- Fe₂TiGa (space group I4/mmm, No. 139): DFT-r2SCAN D_calc 7.16 g/cm³, E_coh 4.41 eV/atom, N(E_F) 0.631 per eV per atom
- Li₂SnS₂ (space group P-3m1, No. 164): DFT-r2SCAN D_calc 3.33 g/cm³, formation energy with respect to competing phases 84 meV per atom, E_coh 3.48 eV/atom
- Pt₂CuSn₄ (space group R-3m, No. 166): r2SCAN+rVV10 D_calc 10.48 g/cm³, formation energy with respect to competing phases 220 meV per atom, E_coh 4.49 eV/atom, N(E_F) 0.44 per eV per atom
- HfPtS₄ (space group P2/m, No. 10): r2SCAN+rVV10 D_calc 6.742 g/cm³, average nearest-neighbour interatomic distance 2.440 Å, cell parameter a 5.799 Å, lattice parameter b 3.593 Å, lattice parameter c 5.935 Å, angle β between the conventional lattice vectors a and c 91.69 °
- BaIn₂TiF₈ (space group P2/m, No. 10): r2SCAN+U D_calc 4.27 g/cm³
- In₂₂.₈Ga₁₃.₂Al₄O₆₀ glass: r2SCAN+rVV10 (remark: a learned potential made the glass) material density 6.05 g/cm³
- Ta₂₅Pb₆.₂O₆₈.₈ glass: r2SCAN+rVV10 (remark: a learned potential made the glass) material density 7.76 g/cm³
- LiCoGa₂ (space group Fm-3m, No. 225): r2SCAN+rVV10 D_calc 7.01 g/cm³, formation energy with respect to competing phases 61 meV per atom, E_coh 3.40 eV/atom, N(E_F) 0.50 per eV per atom
- Ga₂AlSb₃ (space group I-4m2, No. 119): r2SCAN+rVV10 D_calc 5.13 g/cm³, formation energy with respect to competing phases 3 meV per atom, E_coh 3.25 eV/atom
- amorphous Hf80Al11Zr9 oxynitride with 19% N: r2SCAN+rVV10 (remark: a learned potential made the glass) material density 8.76 g/cm³
- MgSb₂S₄ (space group Fd-3m, No. 227): DFT-r2SCAN D_calc 3.79 g/cm³, formation energy with respect to competing phases 119 meV per atom, E_coh 3.25 eV/atom
- PbTe3 (space group P4/mmm): r2SCAN+rVV10 D_calc 7.40 g/cm³, formation energy with respect to competing phases 63 meV per atom, E_coh 2.84 eV/atom, N(E_F) 0.34 per eV per atom
- LuAu2GaS4 (space group I-4): DFT-HSE06 D_calc 6.842 g/cm³, average nearest-neighbour interatomic distance 2.382 Å, cell parameter a 5.655 Å, lattice parameter c 11.64 Å, average Au-site bond length (4 nearest neighbors) 2.527 Å
- Ti₅VCrBi (space group P4/mmm, No. 123): DFT-r2SCAN D_calc 6.43 g/cm³, formation energy with respect to competing phases 123 meV per atom, E_coh 4.21 eV/atom, N(E_F) 0.84 per eV per atom
- Ti₂₀.₇Zr₁₂.₇O₆₆.₇ glass: r2SCAN+rVV10 (remark: a learned potential made the glass) material density 4.59 g/cm³
- MgNiAl₅ (space group P4mm, No. 99): DFT-r2SCAN D_calc 3.20 g/cm³, formation energy with respect to competing phases 115 meV per atom, E_coh 3.60 eV/atom, N(E_F) 0.30 per eV per atom
- ScAl(BO₃)₂ (space group R-3, No. 148): DFT-r2SCAN D_calc 3.53 g/cm³, formation energy with respect to competing phases 2 meV per atom, E_coh 6.82 eV/atom
- Ta₂MnCo₉ (space group P4/mmm, No. 123): DFT-r2SCAN D_calc 11 g/cm³
- Li₂VOF₄ (space group Cmcm, No. 63): r2SCAN+U D_calc 2.92 g/cm³, formation energy with respect to competing phases 27 meV per atom
- Hg₃Au₂Te₄ (space group I-42m, No. 121): r2SCAN+rVV10 D_calc 8.24 g/cm³, formation energy with respect to competing phases 91 meV per atom, E_coh 2.24 eV/atom, N(E_F) 0.00 per eV per atom
- kagome-staircase Ni₃V₂O₈: DFT-r2SCAN D_calc 4.93 g/cm³, formation energy with respect to competing phases -24 meV per atom, E_coh 5.51 eV/atom; vs experimental value: density 4.86 g/cm³ (powder, X-ray density, X-ray and neutron diffraction)
- rutile-type IrO₂: DFT-PBEsol D_calc 11.81 g/cm³, formation energy with respect to competing phases -191 meV per atom, N(E_F) 0.46 per eV per atom; vs experimental value: density 11.72 g/cm³ (tetragonal)
- Ca₃NBr₃ (space group P2₁/m, No. 11): r2SCAN+rVV10 D_calc 3.65 g/cm³, formation energy with respect to competing phases 22 meV per atom, E_coh 4.19 eV/atom
- WMo₃Se₈ (space group P-6m2, No. 187): r2SCAN+rVV10 D_calc 7.39 g/cm³, formation energy with respect to competing phases 0 meV per atom, E_coh 4.72 eV/atom
- InGaV₂O₈ (space group P-1, No. 2), 2 + 2 superlattice: DFT-r2SCAN D_calc 5.482 g/cm³, average nearest-neighbour interatomic distance 1.820 Å, cell parameter a 4.611 Å, lattice parameter b 5.605 Å, lattice parameter c 9.749 Å, mean nearest-neighbour (NN) distance of indium for a coordination number of 6 2.169 Å
- Mg₁₆Al₁₄.₄Si₁₀.₇O₅₈.₉ glass: r2SCAN+rVV10 (remark: a learned potential made the glass) material density 2.908 g/cm³, Young's modulus E 115.833 GPa, mean number of nearest neighbours around a cation 4.527, mean bond distance 1.859 Å, ΔE_form -3.072 eV/atom
- HfTa2C2 (space group Immm): DFT-r2SCAN D_calc 13.70 g/cm³, formation energy with respect to competing phases 87 meV per atom, E_coh 8.26 eV/atom, N(E_F) 0.28 per eV per atom
- MgCu (space group Pm-3m, No. 221): DFT-r2SCAN D_calc 4.81 g/cm³, formation energy with respect to competing phases 50 meV per atom, E_coh 2.86 eV/atom, N(E_F) 0.28 per eV per atom
- inverse Heusler Fe₂CoSi: DFT-r2SCAN D_calc 7.67 g/cm³, formation energy with respect to competing phases 13 meV per atom, E_coh 4.99 eV/atom, N(E_F) 0.55 per eV per atom
- Ti2AlC MAX phase (space group P63/mmc): DFT-r2SCAN D_calc 4.04 g/cm³, formation energy with respect to competing phases -13 meV per atom, E_coh 5.94 eV/atom, N(E_F) 0.31 per eV per atom; vs experimental value: density 4.1 g/cm³ (211 MAX phase)
- NiIrO₄ (space group P2/c, No. 13): DFT-r2SCAN D_calc 8.72 g/cm³, E_coh 4.75 eV/atom, N(E_F) 0.272 per eV per atom
- amorphous In39Ga30Zn19Sn12 oxide: r2SCAN+rVV10 (remark: a learned potential made the glass) material density 6.21 g/cm³